Simulation summary

Formula	Symmetry	Theory	Result
Cu3Au-type PtNi₃	-	PET-OMat-S (machine-learned potential)	unit cell volume 48.44 Å³; number of atoms in the cell 4
NbNi4Al5	P4/mmm	r²SCAN+rVV10	unit cell volume 126.2 Å³; number of formula units Z 1; volume per atom 12.62 Å³
TaW2	P21/m	HSE06	unit cell volume 98.59 Å³; number of formula units Z 2; volume per atom 16.43 Å³
LaAuCd	No. 189	r2SCAN	unit cell volume 227.2 Å³; number of formula units Z 3; volume per atom 25.25 Å³
Mg4SnSi	P4/mmm	PET-OMAD-S (machine-learned potential)	unit cell volume (6 atoms) 139.3 Å³
AgBiSTe	R3m	PET-OMat-S (machine-learned potential)	unit cell volume (hexagonal axes, Z = 3) 312.8 Å³
ScTaN₂	No. 194	r2SCAN	unit cell volume 88.56 Å³; number of formula units Z 2; volume per atom 11.07 Å³
La₆AlBi	No. 123	r2SCAN	unit cell volume 255.0 Å³; number of atoms in the cell 8
V₂Ir₃Al	No. 123	AM05	unit cell volume (6 atoms) 80.43 Å³
Sn₂SeTe	No. 12	rev-vdW-DF2	unit cell volume 469.3 Å³; number of formula units Z 4; volume per atom 29.33 Å³
LuBiSe₂	No. 166	r²SCAN+rVV10	unit cell volume (hexagonal axes) 351.1 Å³; number of atoms in the cell 12; volume per atom 29.26 Å³
CuHfTiSb₃	No. 25	PET-OMat-S (machine-learned potential)	unit cell volume (6 atoms) 125.2 Å³
Pt₂Sn₃	No. 194	r2SCAN	unit cell volume 216.0 Å³; number of formula units Z 2
Ta₃NbSi₄C₈	No. 119	PET-OMAD-S (machine-learned potential)	unit cell volume (32 atoms) 389.8 Å³
TiIr₂In	No. 225	GAM	unit cell volume 258.2 Å³; number of formula units Z 4
CsVP₂O₇	No. 14	r²SCAN+U	unit cell volume 627.9 Å³; number of atoms in the cell 44; volume per atom 14.27 Å³
Co₃Ag₂Cu₂	No. 8	PBEsol	unit cell volume (Z = 2) 175.9 Å³; volume per atom 12.56 Å³
Tl2PdSe2	Cmcm	r²SCAN+rVV10	unit cell volume 529.2 Å³; number of atoms in the cell 20
Ir₈Pd	No. 139	PBEsol	unit cell volume (Z = 2) 254.3 Å³
bct indium	-	PBE	unit cell volume 55.02 Å³; number of atoms in the cell 2
LiWO₃	No. 161	r2SCAN	unit cell volume (hexagonal axes, Z = 6) 311.4 Å³; volume per atom 10.38 Å³
MnPtBr6	R-3	r²SCAN+rVV10	unit cell volume (hexagonal axes) 615.2 Å³; number of atoms in the cell 24
KNaCdS2	I-4m2	r²SCAN+D3(BJ)	unit cell volume 248.0 Å³; number of formula units Z 2
Sc3Ti5N8	R-3m	r2SCAN	unit cell volume (hexagonal axes, Z = 3) 487.1 Å³
Ga₃NBi₂	No. 123	PET-OMAD-S (machine-learned potential)	unit cell volume 120.8 Å³; number of formula units Z 1
MnCoAl	No. 129	r2SCAN	unit cell volume (6 atoms) 68.68 Å³
CSi₉	No. 119	GFN1-xTB (tight binding)	unit cell volume (Z = 2) 388.3 Å³; volume per atom 19.41 Å³
Ge₂ZrNbO₆	No. 123	SevenNet-0 (machine-learned potential)	unit cell volume 139.2 Å³; number of formula units Z 1
Fe3PdO	Pm-3m	rVV10	unit cell volume 59.98 Å³; number of atoms in the cell 5
Ti₂Nb₃O₇(PO₄)₃	No. 13	r2SCAN	unit cell volume 621.5 Å³; number of formula units Z 2
CeO	Fm-3m	r2SCAN	unit cell volume (8 atoms) 125.9 Å³
Hf3P2N2	R-3m	r2SCAN	unit cell volume (hexagonal axes, 21 atoms) 327.4 Å³